Calculated properties

Compound; Space group; measured; Method; Result
IrAgF₆; R-3, rhombohedral; -; DFT-r2SCAN; "mean atoms-in-molecules (AIM) basin volume for Ag 18.3 Å3; mean atoms-in-molecules (AIM) basin volume for Ir 11.2 Å3; mean atoms-in-molecules (AIM) basin volume for F 14.4 Å3"
Co(0001)/rhombohedral trifluoride-structured AlF₃(10−10) interface; -; -; r2SCAN+rVV10; interfacial distance 2.40 Å
La3FeAl3Ge2; P-62m; -; DFT-r2SCAN; E_form -0.62 eV/atom
Y₂BaS₃; P-3m1, trigonal; -; DFT-r2SCAN; "unit-cell parameter a 4.032 Å; length of lattice vector c 10.31 Å"
Pt₅Co; Cmmm, orthorhombic; -; N12; E_form -0.04 eV/atom
CuPd₄Mg₃; R-3m, rhombohedral; -; DFT-r2SCAN; "reflectance at a wavelength of 450 nm 56 %; reflectance at a wavelength of 550 nm 61 %; reflectance at a wavelength of 633 nm 63 %; reflectance at a wavelength of 650 nm 64 %"
Mg₅Ca₇Ba; Imm2, orthorhombic; -; DFT-r2SCAN; "principal component of the electric field gradient at the barium site 2.92 ×10²¹ V/m²; EFG asymmetry parameter η at the Ba site 0.65; magnitude of C_Q(Ba) 16.7 MHz; highest ν_NQR(Ba) 8.90 MHz"
sodium zinc orthosilicate (Na₂ZnSiO₄); Pna2₁, orthorhombic; -; DFT-r2SCAN; "hole effective mass along the a axis 4.8 m_0; hole effective mass along [001] 6.7 m_0; m_h* along b 7.8 m_0"
matlockite (lead chlorofluoride); -; refractive index 2.15 (single crystal, at 420 nm); DFT-HSE06; "optical permittivity ε_opt 4.14; real part of the refractive index 2.03; double refraction 0.127; reflectivity below the band gap 0.116; electronic dipole polarizability 7.48 Å³ per formula unit"
TmRbO₂; R-3m, rhombohedral; -; DFT-HSE06; "optical permittivity ε_opt 3.31; real part of the refractive index 1.82; double refraction 0.075; reflectivity below the band gap 0.085; electronic dipole polarizability 6.80 Å³ per formula unit"
C4H10Al3FNO13P3; P-1; -; r2SCAN+rVV10 shifted to the HSE06 gap; "static index of refraction (electronic only) 1.51; optical permittivity ε_opt 2.27; refractive index at 589 nm 1.52; long-wavelength birefringence 0.004; double refraction for 589 nm light 0.004; Abbe value 87"
Mg₃La₂Ba; P4/mmm, tetragonal; -; DFT-r2SCAN; "magnitude of C_Q(La) 19.3 MHz; highest ν_NQR(La) 4.14 MHz"